MgHg4S5 in P63mc / DFT-r2SCAN / energy relative to the P3m1 ordering with 20% unlike pairs: 0.329 meV/atom